We ran r²SCAN + SOC on orthorhombic Hg2CdTeSe2 [Cmc2_1] (remark: The undoped crystal's own electrons and holes change the coefficient by 10 μV/K or more up to 10¹⁹ per cm³ at 300 K, up to 10²⁰ at 600 K and up to 10²⁰ at 900 K, and the second set's often at heavier doping and lower temperature too. Those values, of which some even have their sign reversed, hang on the gap, and on giving electrons and holes the same relaxation time. r2SCAN usually makes a gap too narrow. HSE06 gives these bands a gap of 0.29 eV) and found that its S_a (undoped, 300 K) is -82 uV/K, its S_a (undoped, 600 K) is -80 uV/K, its S_a (undoped, 900 K) is -76 uV/K, its thermoelectric power of the undoped crystal parallel to the b axis at 300 K is -80 uV/K, its thermoelectric power of the undoped crystal parallel to the b axis at 600 K is -77 uV/K and its thermoelectric power of the undoped crystal parallel to the b axis at 900 K is -75 uV/K.

We ran r²SCAN+rVV10 on monoclinic C16H17ClO2Sn [Cc] and found that its rate of change of the band gap with pressure is -96.2 meV/GPa, its theoretical volumetric deformation potential of the energy gap is 1.04 eV, its theoretical slope of the minimum direct gap vs. ln(V/V_0) is 1.06 eV and its K is 10.8 GPa.

When tetragonal Mn2OsAl3 intermetallic [P4/mmm] is calculated with DFT (PBEsol), the frequency of the lowest Γ-point optical mode (negative values denote imaginary frequencies) is 129.4 cm^-1.

When monoclinic TaRh2 intermetallic [C2/m] is calculated with r2SCAN meta-GGA, the partial DOS of Ta 5d states at E_F per eV and Ta atom is 0.52 and the partial DOS of Rh 4d states at E_F per eV and Rh atom is 0.57.